First-principles data

Q: What does HSE06 + spin-orbit coupling give for p-type conduction in wurtzite indium arsenide?
A: The thermopower S with 1e+18 carriers/cm³ at 900 K is -110 μV K⁻¹, the thermopower S with 1e+19 carriers/cm³ at 900 K is 342 μV K⁻¹, the thermopower S with 1e+20 carriers/cm³ at 900 K is 219 μV K⁻¹ and the thermopower S with 1e+21 carriers/cm³ at 900 K is 97 μV K⁻¹.

Q: What does DFT (r2SCAN) give for zinc hexafluorosilicate (ZnSiF6) (space group R-3, #148) (T/K = 300)?
A: The median heat-carrier MFP is 22 nm, the median vg (heat carriers) is 3.3 km s⁻¹ and the median phonon lifetime (heat-carrying modes) is 6.2 ps.

Task: estimate the r2SCAN + spin-orbit coupling result for C2Cr6N (space group P-31m, #162).
Answer: Cr orbital moment for magnetization along [120] -0.012 Bohr magnetons

Task: estimate the DFT (r2SCAN) result for C3Cr6N (space group R3, #146).
Answer: saturation magnetic polarisation Js 0.36 T and spin polarisation at the Fermi level -13 %

Q: What does r2SCAN+rVV10 give for a random solid solution of PbxLa1−xS (x = 0.233) (space group Fm-3m, #225)?
A: The alloy formation energy relative to the end members is 54.0 meV per atom, the regular-solution interaction parameter is 0.604 eV per shared site, the calculated density is 6.05 g/cm3 and the departure of the cell volume from Vegard's law (positive if larger) is 0.7 %.

Task: estimate the DFT (r2SCAN) result for Cr3Si4Y2 (space group Cmcm, #63).
Answer: E_f -0.57 eV per atom

Task: estimate the r2SCAN+rVV10 with HSE06 band edges result for 1L-GeH/1L-SiH.
Answer: barrier height for electrons going from SiH to GeH -0.510 eV

Task: estimate the DFT (r2SCAN) result for a (010)-oriented layered perovskite strontium pyroniobate surface (space group Cmc21, #36) (terminated by O over Sr, O and Nb, from the bulk band edges).
Answer: E_vac − E_CBM 3.64 eV